Computed values

crystal; symmetry; system; theory; remark; enthalpy of solution at saturation [eV]; relaxation volume ΔV_rel [Å³ per solute atom]
Sc3CoGa5; #189; dilute Ir solute; DFT-r2SCAN; it replaces Co; 0.04; 6.3